Computed values

With r²SCAN, we obtain for LaNi9Si2 (space group I41/amd) a volume of the unit cell (48 atoms) of 590.4 Å³. Calculations on Ca2CdZnTe2Se2 (space group Pmm2) with GGA-PBEsol yield a volume of the unit cell of 262.4 Å³ and a number of formula units Z of 1. Calculations on As6In7P (space group R3m) with r²SCAN yield a volume of the unit cell (hexagonal axes) of 1180 Å³ and a number of formula units Z of 3. Calculations on ZrSc3B2C4 (space group Amm2) with r²SCAN yield a volume of the unit cell (20 atoms) of 238.2 Å³. Calculations on Cu5O8V2 (space group P-1) with r2SCANh yield a volume of the unit cell (15 atoms) of 189.1 Å³ and a volume per atom of 12.61 Å³. Calculations on C5GePb6 (space group Pmm2) with r²SCAN yield a volume of the unit cell of 247.0 Å³ and a number of formula units Z of 1. Calculations on NW2 (space group I41/amd) with GGA-PBEsol yield a volume of the unit cell (12 atoms) of 142.9 Å³ and a volume per atom of 11.91 Å³. With GFN1-xTB (tight binding), we obtain for ReMo2PtSe8 (space group P2/m) (remark: doubtful: it relaxed to a cell whose proportions differ from the given one's by over 8%) a volume of the unit cell of 232.8 Å³ and a number of formula units Z of 1. With MS2, we obtain for AlAsO4 (space group C2221) a volume of the unit cell of 365.6 Å³, a number of formula units Z of 4 and a volume per atom of 15.23 Å³. With r2SCAN+U, we obtain for Fe3InO6 (space group Ia-3) a volume of the unit cell of 887.2 Å³ and a number of formula units Z of 8. Calculations on face-centered cubic Zr with GGA-PBEsol yield a volume of the unit cell (4 atoms) of 88.63 Å³. With r2SCAN+rVV10, we obtain for C6H8Cl4N4Pd (space group P21/c) a volume of the unit cell of 544.2 Å³, a number of atoms in the cell of 46 and a volume per atom of 11.83 Å³.